Simulation summary

[r2SCAN+rVV10] triclinic AuPS4 (P-1): energy above hull = 0.0 meV/atom, cohesive energy = 3.46 eV/atom, density = 3.86 g/cm³, formation energy with spin-orbit coupling = -0.187 eV/atom
[SCAN+rVV10] CuGeAsS (R3m): density of states within about 0.4 eV of the Fermi level = 0.098 states/eV per atom
[r²SCAN] monoclinic HfZr2TiN4 (P2/m): states at the Fermi level = 0.35 per eV per atom
[r2SCAN shifted to the HSE06 gap with spin–orbit coupling] orthorhombic Fr4AtBr3 (Cmmm): onset of direct absorption at 1 per μm = 3.68 eV, computed onset above band gap = 0.21 eV, onset of direct absorption at 10 per μm = 4.84 eV, direct absorption at 589 nm = 0.00 per μm, efficiency of an ideal solar cell 0.5 μm thick by direct absorption = 0.8 %